Formula  Space group  Method  Result
La5IrGa2  Pbam  DFT (PBEsol)  conventional cell volume (Z = 2) 451.9 Å³
VSe  P63/mmc  PET-OMat-S (machine-learned potential)  conventional cell volume 71.74 Å³; number of formula units Z 2; volume per atom 17.94 Å³